Computed values

DFT-r2SCAN gives Au14GaGe (Amm2) a cell volume V (Z = 2) of 559.7 Å³.